A neutral Zn vacancy in Sr2CdZnO2Se2 in P3m1 (Zn-rich) was studied in DFT-r2SCAN, where its formation energy equals 4.3 eV. Within DFT-PBEsol, a neutral interstitial oxygen atom (O(i)) in scandium indium hafnium nitride Sc2InHf2N5 in C2/m (supercell size: 30 atoms, reference: pure elements) is found to have a formation energy of -0.6 eV.